Calculated properties

Pb5S2I6 (C2/m)
functional: BLYP
remark: it relaxed far from the starting structure
conventional cell volume (26 atoms): 1203 Å³
volume per atom: 46.26 Å³

CaLa2Ni2Pt7 (R-3m)
functional: DFT-r2SCAN
conventional cell volume (hexagonal axes, 36 atoms): 658.1 Å³

K3P (P63/mmc)
functional: DFT (LDA)
conventional cell volume: 256.6 Å³
number of formula units Z: 2

Si(SeO3)2 (P21/c)
functional: DFT-r2SCAN
conventional cell volume (18 atoms): 236.3 Å³
volume per atom: 13.13 Å³